DFT results

According to BLYP, tetragonal Ga3SiSr (I4mm) has a unit cell volume of 233.0 Å³ and a number of atoms in the cell of 10.